Computed values

Task: estimate the r²SCAN+U result for Cr3V2O10 in P21.
Answer: unit-cell volume 293.7 Å³ and number of atoms in the cell 30

Task: estimate the HSE06 hybrid DFT result for InGa$_{2}$AlO$_{6}$ in No. 148.
Answer: unit-cell volume (hexagonal axes) 314.2 Å³ and number of atoms in the cell 30

Q: What does r2SCAN meta-GGA give for Sc3AsN in Cmcm?
A: The unit-cell volume (Z = 4) is 329.0 Å³.

Q: What does r²SCAN+rVV10 give for Er$_{2}$SiAt$_{2}$ in No. 164?
A: The unit-cell volume (Z = 1) is 163.9 Å³.

Q: What does r²SCAN+rVV10 give for Ca$_{20}$PbHgSn$_{6}$As$_{6}$Se$_{18}$ in No. 164?
A: The unit-cell volume is 1357 Å³ and the number of formula units Z is 1.

Q: What does DFT (PBEsol) give for Ga2InAlS6 in R3?
A: The unit-cell volume (hexagonal axes) is 563.5 Å³ and the number of formula units Z is 3.

Task: estimate the r²SCAN+rVV10 result for Ca2N in P-3m1.
Answer: unit-cell volume (3 atoms) 71.28 Å³

Q: What does DFT (PBEsol) give for Na2S in P63mc?
A: The unit-cell volume (Z = 2) is 130.0 Å³.

Task: estimate the r2SCAN meta-GGA result for MnP-type ZrTe in Pnma.
Answer: unit-cell volume (Z = 4) 198.2 Å³

Q: What does r2SCAN meta-GGA give for Cr2Rh3 in I4/mmm?
A: The unit-cell volume (Z = 2) is 135.4 Å³.

Task: estimate the SevenNet-0 (machine-learned potential) result for rock salt cerium antimonide.
Answer: unit-cell volume (8 atoms) 258.9 Å³ and volume per atom 32.36 Å³

Task: estimate the DFT (PBEsol) result for Rb$_{2}$SnHg$_{2}$Te$_{4}$ in No. 12.
Answer: unit-cell volume 630.5 Å³ and number of formula units Z 2

Q: What does DFT (PBEsol) give for Ca2LaNbO6 in Pmm2?
A: The unit-cell volume is 169.4 Å³ and the number of formula units Z is 1.

Task: estimate the MACE-MPA-0 (machine-learned potential) result for Rh$_{2}$AgCu$_{3}$ in No. 6.
Answer: unit-cell volume (6 atoms) 83.09 Å³

Task: estimate the r2SCAN meta-GGA result for Ta$_{4}$GeP in No. 124.
Answer: unit-cell volume (12 atoms) 192.8 Å³

Q: What does DFT (PBE) give for α-zirconium in No. 194?
A: The unit-cell volume (2 atoms) is 46.55 Å³.